Calculated properties

Compound; Space group; Method; Result
ordered W0.2Mo0.8; No. 87; r2SCAN; "bare conduction-electron plasma energy Ep 7.99 eV; lowest bulk plasmon energy 10.98 eV; solar absorptance at zero transmittance 35 %; daylight transmittance of a 10 nm film 14 %; width of the photon-energy range with hyperbolic dispersion 0.00 eV; mean ε2 over 800–2500 nm (interband only, no Drude term) 20"
ZrIr; No. 63; r2SCAN; "bare conduction-electron plasma energy Ep 4.27 eV; smallest principal Drude plasma energy ħω_p 2.41 eV; lowest bulk plasmon energy 13.60 eV; solar absorptance at zero transmittance 44 %; daylight transmittance of a 10 nm film 21 %; width of the photon-energy range with hyperbolic dispersion 0.00 eV"
Sr3Pd4Sn4; C2/m; r2SCAN; "bare conduction-electron plasma energy Ep 3.80 eV; smallest principal Drude plasma energy ħω_p 2.45 eV; lowest bulk plasmon energy 11.39 eV; plasmonic FOM (−Re ε/Im ε) at 633 nm 0.69; solar absorptance at zero transmittance 41 %"
Ca3MgGa2; No. 123; r2SCAN; "bare conduction-electron plasma energy Ep 5.16 eV; smallest principal Drude plasma energy ħω_p 4.68 eV; lowest bulk plasmon energy 11.01 eV; plasmonic FOM (−Re ε/Im ε) at 633 nm 0.73; solar absorptance at zero transmittance 30 %; daylight transmittance of a 10 nm film 37 %"
Sc2ZnIn5; Amm2; r2SCAN; "bare conduction-electron plasma energy Ep 4.51 eV; smallest principal Drude plasma energy ħω_p 4.45 eV; lowest bulk plasmon energy 12.28 eV; plasmonic FOM (−Re ε/Im ε) at 633 nm 0.42; solar absorptance at zero transmittance 33 %; daylight transmittance of a 10 nm film 18 %"
BaAu5; R32; r2SCAN; "bare conduction-electron plasma energy Ep 4.11 eV; smallest principal Drude plasma energy ħω_p 3.77 eV; plasmonic FOM (−Re ε/Im ε) at 633 nm 0.67; solar absorptance at zero transmittance 41 %; daylight transmittance of a 10 nm film 41 %; width of the photon-energy range with hyperbolic dispersion 0.00 eV"
MoNi2Rh; No. 59; r2SCAN; "bare conduction-electron plasma energy Ep 3.65 eV; smallest principal Drude plasma energy ħω_p 2.78 eV; lowest bulk plasmon energy 10.61 eV; plasmonic FOM (−Re ε/Im ε) at 633 nm 0.01; solar absorptance at zero transmittance 33 %; daylight transmittance of a 10 nm film 8 %"
Ca2RhCu3Ga4; P-4m2; r2SCAN; "bare conduction-electron plasma energy Ep 4.89 eV; smallest principal Drude plasma energy ħω_p 2.85 eV; lowest bulk plasmon energy 13.49 eV; plasmonic FOM (−Re ε/Im ε) at 633 nm 1.0; solar absorptance at zero transmittance 30 %; daylight transmittance of a 10 nm film 32 %"
Y2MgRh4Ge3; P-4m2; r2SCAN; "bare conduction-electron plasma energy Ep 4.00 eV; smallest principal Drude plasma energy ħω_p 3.72 eV; lowest bulk plasmon energy 16.65 eV; solar absorptance at zero transmittance 42 %; daylight transmittance of a 10 nm film 26 %; width of the photon-energy range with hyperbolic dispersion 0.00 eV"
Sc2ZrRh3; No. 65; r2SCAN; "bare conduction-electron plasma energy Ep 5.07 eV; smallest principal Drude plasma energy ħω_p 4.58 eV; lowest bulk plasmon energy 11.23 eV; plasmonic FOM (−Re ε/Im ε) at 633 nm 0.25; solar absorptance at zero transmittance 44 %; daylight transmittance of a 10 nm film 42 %"
Pt5B2; No. 15; r2SCAN; "bare conduction-electron plasma energy Ep 3.64 eV; smallest principal Drude plasma energy ħω_p 3.30 eV; lowest bulk plasmon energy 22.80 eV; plasmonic FOM (−Re ε/Im ε) at 633 nm 0.24; solar absorptance at zero transmittance 39 %; daylight transmittance of a 10 nm film 26 %"
PdPt2Bi2; No. 166; r2SCAN; "bare conduction-electron plasma energy Ep 6.72 eV; smallest principal Drude plasma energy ħω_p 5.22 eV; lowest bulk plasmon energy 13.32 eV; plasmonic FOM (−Re ε/Im ε) at 633 nm 0.69; solar absorptance at zero transmittance 30 %; daylight transmittance of a 10 nm film 26 %"
YIr2AlB; No. 63; r2SCAN; "bare conduction-electron plasma energy Ep 3.59 eV; smallest principal Drude plasma energy ħω_p 2.76 eV; lowest bulk plasmon energy 16.73 eV; solar absorptance at zero transmittance 47 %; daylight transmittance of a 10 nm film 30 %; width of the photon-energy range with hyperbolic dispersion 0.00 eV"
Ru2ZnGe; No. 225; r2SCAN; "bare conduction-electron plasma energy Ep 6.98 eV; lowest bulk plasmon energy 1.88 eV; width of the transparency window above the plasmon 0.00 eV; solar absorptance at zero transmittance 36 %; daylight transmittance of a 10 nm film 40 %; mean ε2 over 800–2500 nm (interband only, no Drude term) 12"
LiSn2SbTe4; No. 10; r2SCAN+rVV10; "bare conduction-electron plasma energy Ep 1.79 eV; smallest principal Drude plasma energy ħω_p 1.12 eV; lowest bulk plasmon energy 15.33 eV; plasmonic FOM (−Re ε/Im ε) at 633 nm 0.37; solar absorptance at zero transmittance 36 %; daylight transmittance of a 10 nm film 20 %"
CuPd5Se8; No. 216; r2SCAN; "bare conduction-electron plasma energy Ep 2.47 eV; lowest bulk plasmon energy 18.71 eV; plasmonic FOM (−Re ε/Im ε) at 633 nm 0.21; solar absorptance at zero transmittance 43 %; daylight transmittance of a 10 nm film 25 %; mean ε2 over 800–2500 nm (interband only, no Drude term) 31"
YTa2Ga2; No. 139; r2SCAN; "bare conduction-electron plasma energy Ep 5.18 eV; smallest principal Drude plasma energy ħω_p 4.69 eV; lowest bulk plasmon energy 16.33 eV; solar absorptance at zero transmittance 46 %; daylight transmittance of a 10 nm film 34 %; width of the photon-energy range with hyperbolic dispersion 0.00 eV"
CoCuSb2; P-3m1; r2SCAN; "bare conduction-electron plasma energy Ep 5.39 eV; smallest principal Drude plasma energy ħω_p 4.21 eV; lowest bulk plasmon energy 16.96 eV; plasmonic FOM (−Re ε/Im ε) at 633 nm 0.24; solar absorptance at zero transmittance 40 %; daylight transmittance of a 10 nm film 26 %"
Ba5Zn3; No. 123; r2SCAN+rVV10; "bare conduction-electron plasma energy Ep 3.37 eV; smallest principal Drude plasma energy ħω_p 2.60 eV; lowest bulk plasmon energy 7.65 eV; plasmonic FOM (−Re ε/Im ε) at 633 nm 0.56; solar absorptance at zero transmittance 41 %; daylight transmittance of a 10 nm film 39 %"
ScMoN2; No. 166; r2SCAN; "bare conduction-electron plasma energy Ep 3.44 eV; lowest bulk plasmon energy 12.92 eV; solar absorptance at zero transmittance 47 %; mean ε2 over 800–2500 nm (interband only, no Drude term) 27"
Mg2IrSn; No. 194; r2SCAN; "bare conduction-electron plasma energy Ep 4.88 eV; smallest principal Drude plasma energy ħω_p 2.43 eV; lowest bulk plasmon energy 14.59 eV; plasmonic FOM (−Re ε/Im ε) at 633 nm 0.04; solar absorptance at zero transmittance 49 %; daylight transmittance of a 10 nm film 36 %"
Y2Ru4Ge3P; No. 99; r2SCAN; "bare conduction-electron plasma energy Ep 4.32 eV; smallest principal Drude plasma energy ħω_p 3.77 eV; lowest bulk plasmon energy 19.08 eV; solar absorptance at zero transmittance 50 %; daylight transmittance of a 10 nm film 29 %; width of the photon-energy range with hyperbolic dispersion 0.00 eV"
Sc4Pd3Pt2; No. 12; r2SCAN; "bare conduction-electron plasma energy Ep 3.81 eV; smallest principal Drude plasma energy ħω_p 3.44 eV; lowest bulk plasmon energy 11.47 eV; plasmonic FOM (−Re ε/Im ε) at 633 nm 0.18; solar absorptance at zero transmittance 44 %; daylight transmittance of a 10 nm film 37 %"
V2Os2Al; No. 139; r2SCAN; "bare conduction-electron plasma energy Ep 4.00 eV; smallest principal Drude plasma energy ħω_p 2.15 eV; solar absorptance at zero transmittance 46 %; daylight transmittance of a 10 nm film 11 %; width of the photon-energy range with hyperbolic dispersion 0.23 eV; mean ε2 over 800–2500 nm (interband only, no Drude term) 13"